Calculated properties

formula & space group & theory & remark & result \\
\hline
MgSc₂Ni & P4/mmm & r²SCAN+rVV10 & - & unit cell volume (Z = 1) 77.25 Å³; volume per atom 19.31 Å³ \\
BaPtZn3 & Imma & r²SCAN & - & unit cell volume 449.8 Å³; number of atoms in the cell 20; volume per atom 22.49 Å³ \\
MgHgTe2 & I-42d & r²SCAN & - & unit-cell volume 553.6 Å³; number of formula units Z 4; volume per atom 34.60 Å³ \\
Nb₅Pb & Cmmm & r²SCAN & - & conventional cell volume 226.5 Å³; number of atoms in the cell 12; volume per atom 18.87 Å³ \\
HoNiHg & P6̄2m & r²SCAN & - & unit cell volume (Z = 3) 172.5 Å³ \\
BaSrIn & Pnma & r²SCAN & - & unit cell volume (12 atoms) 504.6 Å³ \\
Ca₂MgS₃ & P3̄m1 & PBEsol & - & cell volume (6 atoms) 123.7 Å³ \\
L10 PtNi & - & PBEsol & - & cell volume V (2 atoms) 25.65 Å³; volume per atom 12.83 Å³ \\
AgScP₂S₆ & P3̄1c & r²SCAN & - & volume of the unit cell (Z = 2) 448.6 Å³; volume per atom 22.43 Å³ \\
CoAl & P2₁3 & PBEsol & - & unit cell volume (Z = 4) 93.66 Å³; volume per atom 11.71 Å³ \\
CsCu₃MnSe₄ & P2₁/m & r²SCAN & - & cell volume 441.0 Å³; number of atoms in the cell 18 \\
Sn₅O₆ & P2₁/c & r²SCAN+rVV10 & - & cell volume V (22 atoms) 378.4 Å³ \\
NbIr & P4/mmm & PBEsol & - & cell volume V (2 atoms) 31.11 Å³; volume per atom 15.55 Å³ \\
YMgGe & P6₃/mmc & PET-OMat-S (machine-learned potential) & - & unit cell volume 130.9 Å³; number of formula units Z 2 \\
BaAgGa6 & P4/mmm & vdW-DF3-opt2 & - & unit-cell volume (8 atoms) 169.1 Å³; volume per atom 21.13 Å³ \\
KScO₂ & P4/nmm & LAK & - & cell volume V (8 atoms) 135.2 Å³ \\
GeO₂ & P3̄m1 & r²SCAN+U & - & cell volume V 34.32 Å³; number of atoms in the cell 3 \\
TaNbC2 & R-3m & r²SCAN & - & volume of the unit cell (hexagonal axes) 134.2 Å³; number of formula units Z 3 \\
Cs₃MgInSn₃ & P2₁/m & r²SCAN & - & unit cell volume 741.0 Å³; number of atoms in the cell 16 \\
CuZrF₆ & P2/c & SevenNet-l3i5 (machine-learned potential) & - & cell volume V (Z = 2) 245.7 Å³; volume per atom 15.35 Å³ \\
RbAgRhF₆ & P312 & r²SCAN & - & volume of the conventional unit cell 170.2 Å³; number of atoms in the cell 9; volume per atom 18.91 Å³ \\
CaMg₉Co₂ & P6/mmm & PBEsol & - & cell volume 263.4 Å³; number of formula units Z 1 \\
LaYMgAl & Imm2 & r²SCAN & - & unit cell volume 216.7 Å³; number of formula units Z 2 \\
CdCl₂ & R3̄m & revPBE+D3 & - & volume of the conventional unit cell (hexagonal axes) 223.1 Å³; number of atoms in the cell 9; volume per atom 24.79 Å³ \\
C₁₈H₈Se₄ & P2₁/c & HSE06+D3 & - & unit cell volume (120 atoms) 1576 Å³ \\
LiRuBi₂O₆ & R3 & HISS & not the ground state & volume of the conventional unit cell (hexagonal axes) 376.4 Å³; number of atoms in the cell 30 \\
Li2Sb & P-62m & r²SCAN & - & unit cell volume (Z = 3) 176.6 Å³ \\
Y3In2Al2GaN8 & Cm & PBEsol & - & unit cell volume (Z = 2) 381.1 Å³ \\
AtCl₃ & Cmc2₁ & rVV10 & - & volume of the unit cell 493.1 Å³; number of atoms in the cell 16 \\
Au₂CdGeTe₄ & Amm2 & BEEF-vdW & - & unit cell volume 542.3 Å³; number of atoms in the cell 16 \\
TiRh₂Sn & I4/mmm & PBEsol & - & unit-cell volume (8 atoms) 122.1 Å³ \\
Ti₂Ni₂SiGe & Pmn2₁ & SevenNet-l3i5 (machine-learned potential) & - & cell volume V 163.6 Å³; number of formula units Z 2 \\